{"formula": "KInS2", "sg": "C2/c", "xc": "DFT-r2SCAN", "ρ [g/cm^3]": 3.19, "formation energy with respect to competing phases [meV per atom]": -64, "energy of cohesion [eV per atom]": 3.46}
{"formula": "orthorhombic calcium iron oxide CaFeO3", "sg": "Imma, no. 74", "xc": "r2SCAN+U", "ρ [g/cm^3]": 4.46, "formation energy with respect to competing phases [meV per atom]": -14, "D(EF) [per eV per atom]": 0.11}
{"formula": "antiperovskite La3InN", "sg": "Pm-3m", "xc": "DFT-r2SCAN", "ρ [g/cm^3]": 6.67, "energy of cohesion [eV per atom]": 4.83, "D(EF) [per eV per atom]": 0.44, "experiment": "density 6.821 g/cm³ (cubic, calculated from X-ray lattice parameter)"}
{"formula": "cubic barium cobalt niobium oxide Ba2CoNbO6", "sg": "Fm-3m, no. 225", "xc": "DFT-r2SCAN", "ρ [g/cm^3]": 6.91, "energy of cohesion [eV per atom]": 5.93}
{"formula": "rhombohedral GeTe", "xc": "optB86b-vdW", "ρ [g/cm^3]": 6.07, "formation energy with respect to competing phases [meV per atom]": -56, "experiment": "density 6.14 g/cm³"}
{"formula": "orthorhombic CaNbO2N", "sg": "Pmc2_1, no. 26", "xc": "DFT-r2SCAN", "ρ [g/cm^3]": 4.78, "formation energy with respect to competing phases [meV per atom]": 2, "energy of cohesion [eV per atom]": 6.34}
{"formula": "tetragonal Ni-Pt-Zn compound NiPt2Zn", "sg": "P4/mmm, no. 123", "xc": "DFT-r2SCAN", "ρ [g/cm^3]": 15.67, "formation energy with respect to competing phases [meV per atom]": 18, "energy of cohesion [eV per atom]": 4.74, "D(EF) [per eV per atom]": 0.54}
{"formula": "Ni2IrSi", "sg": "I4/mcm", "xc": "DFT-r2SCAN", "ρ [g/cm^3]": 12.03, "formation energy with respect to competing phases [meV per atom]": 29, "energy of cohesion [eV per atom]": 5.68, "D(EF) [per eV per atom]": 0.59}
{"formula": "trigonal CuInP2S6", "sg": "P31c, no. 159", "xc": "r2SCAN+rVV10", "ρ [g/cm^3]": 3.42, "formation energy with respect to competing phases [meV per atom]": 2, "energy of cohesion [eV per atom]": 3.68}
{"formula": "orthorhombic titanium vanadium oxide Ti3VO8", "sg": "C222, no. 21", "xc": "DFT-r2SCAN", "ρ [g/cm^3]": 3.97, "formation energy with respect to competing phases [meV per atom]": 34, "energy of cohesion [eV per atom]": 6.57, "D(EF) [per eV per atom]": 0.06}
{"formula": "triclinic RbP3O8", "sg": "P1, no. 1", "xc": "DFT-r2SCAN", "ρ [g/cm^3]": 2.26, "formation energy with respect to competing phases [meV per atom]": 13, "energy of cohesion [eV per atom]": 5.04}
{"formula": "hexagonal europium gallium silicide EuGaSi", "sg": "P6_3/mmc, no. 194", "xc": "DFT-r2SCAN", "ρ [g/cm^3]": 6.27, "energy of cohesion [eV per atom]": 3.87, "D(EF) [per eV per atom]": 0.50}
{"formula": "orthorhombic Mg-Ni-In compound MgNiIn2", "sg": "Cmcm, no. 63", "xc": "DFT-r2SCAN", "ρ [g/cm^3]": 6.78, "formation energy with respect to competing phases [meV per atom]": 11, "energy of cohesion [eV per atom]": 2.97, "D(EF) [per eV per atom]": 0.34}
{"formula": "CsCl-type TmAu", "sg": "Pm-3m", "xc": "DFT-PBEsol", "ρ [g/cm^3]": 14.24, "D(EF) [per eV per atom]": 0.47}
{"formula": "Nb2VRe", "sg": "Fm-3m", "xc": "DFT-r2SCAN", "ρ [g/cm^3]": 11.00, "energy of cohesion [eV per atom]": 6.49, "D(EF) [per eV per atom]": 0.77}
{"formula": "TiMo", "sg": "Pm-3m", "xc": "DFT-r2SCAN", "ρ [g/cm^3]": 7.62, "formation energy with respect to competing phases [meV per atom]": 109, "energy of cohesion [eV per atom]": 5.16, "D(EF) [per eV per atom]": 1.81}
{"formula": "perovskite LiNiH3", "xc": "DFT-r2SCAN", "ρ [g/cm^3]": 3.43, "formation energy with respect to competing phases [meV per atom]": -19, "energy of cohesion [eV per atom]": 2.93, "D(EF) [per eV per atom]": 0.14}
{"formula": "tetragonal Na-Mg-Pd-Cd compound Na3MgPd2Cd4", "sg": "P4/mbm, no. 127", "xc": "DFT-r2SCAN", "ρ [g/cm^3]": 5.73, "energy of cohesion [eV per atom]": 1.99, "D(EF) [per eV per atom]": 0.318}
{"formula": "rhombohedral ordered CaGeI0.5Cl2.5", "sg": "R-3m, no. 166", "xc": "r2SCAN+rVV10", "ρ [g/cm^3]": 3.06, "formation energy with respect to competing phases [meV per atom]": 44, "energy of cohesion [eV per atom]": 3.89}
{"formula": "tetragonal gadolinium palladium germanide GdPd2Ge2", "sg": "I4/mmm, no. 139", "xc": "DFT-r2SCAN", "ρ [g/cm^3]": 9.31, "formation energy with respect to competing phases [meV per atom]": -40, "energy of cohesion [eV per atom]": 4.82, "D(EF) [per eV per atom]": 0.48}
{"formula": "Pb3ZrTi2O9", "sg": "Pmm2", "xc": "DFT-r2SCAN", "ρ [g/cm^3]": 7.75, "formation energy with respect to competing phases [meV per atom]": 23, "energy of cohesion [eV per atom]": 5.86}
{"formula": "hexagonal Sr-Ni compound SrNi", "sg": "P6_3/mmc, no. 194", "xc": "DFT-r2SCAN", "ρ [g/cm^3]": 4.08, "energy of cohesion [eV per atom]": 3.26, "D(EF) [per eV per atom]": 0.55}
{"formula": "orthorhombic lithium fluoride LiF", "sg": "Amm2, no. 38", "xc": "r2SCAN+rVV10", "ρ [g/cm^3]": 2.30, "formation energy with respect to competing phases [meV per atom]": 60, "energy of cohesion [eV per atom]": 4.40, "experiment": "LiF (Fm-3m): density 2.59 g/cm³, cohesive energy 4.45 eV per atom (from formation heats)"}
{"formula": "hexagonal lithium strontium arsenide LiSrAs", "sg": "P6_3/mmc, no. 194", "xc": "DFT-PBE", "ρ [g/cm^3]": 3.91, "formation energy with respect to competing phases [meV per atom]": -62, "energy of cohesion [eV per atom]": 3.10}
{"formula": "hexagonal bismuth bromide BiBr3", "sg": "P6_3/m, no. 176", "xc": "r2SCAN+D4", "ρ [g/cm^3]": 5.44, "formation energy with respect to competing phases [meV per atom]": 55, "experiment": "BiBr3 (P21/c): density 5720 kg/m³ (298 K)"}
{"formula": "rhombohedral potassium calcium chloride KCaCl3", "sg": "R3c, no. 161", "xc": "r2SCAN+rVV10", "ρ [g/cm^3]": 2.14, "energy of cohesion [eV per atom]": 4.03, "experiment": "KCaCl3 (chlorocalcite (orthorhombic), Pnma): density 2.16 g/cm³"}
{"formula": "cubic cobalt hydride CoH", "sg": "Fm-3m, no. 225", "xc": "DFT-r2SCAN", "ρ [g/cm^3]": 7.42, "energy of cohesion [eV per atom]": 3.45}
{"formula": "hexagonal Ti4AlC2P", "sg": "P-6m2, no. 187", "xc": "DFT-PBEsol", "ρ [g/cm^3]": 4.38, "D(EF) [per eV per atom]": 0.53}
{"formula": "tetragonal niobium boride NbB2", "sg": "I4_1/amd, no. 141", "xc": "DFT-r2SCAN", "ρ [g/cm^3]": 6.88, "energy of cohesion [eV per atom]": 7.01, "D(EF) [per eV per atom]": 0.335, "experiment": "NbB2 (hexagonal, P6/mmm): density 6.97 g/cm³, cohesive energy 7.05 eV per atom (atomization energy from thermochemical data at 298 K)"}
{"formula": "monoclinic beryllium vanadium oxide BeV2O6", "sg": "C2, no. 5", "xc": "DFT-r2SCAN", "ρ [g/cm^3]": 3.26, "formation energy with respect to competing phases [meV per atom]": 25, "energy of cohesion [eV per atom]": 5.91}
{"formula": "orthorhombic ordered NbAs0.5P0.5", "sg": "Imm2, no. 44", "xc": "DFT-PBEsol", "ρ [g/cm^3]": 7.414, "mean nearest-neighbour distance [Å]": 2.541, "lattice parameter along the a axis [Å]": 3.355, "unit-cell edge length b [Å]": 3.402, "unit cell dimension c [Å]": 11.45, "Nb-site bond length averaged over the 6 nearest neighbours [Å]": 2.565}
{"formula": "orthorhombic ordered Ga0.5Al0.5F3", "sg": "Imma, no. 74", "xc": "r2SCAN+rVV10", "ρ [g/cm^3]": 2.96, "energy of cohesion [eV per atom]": 4.90}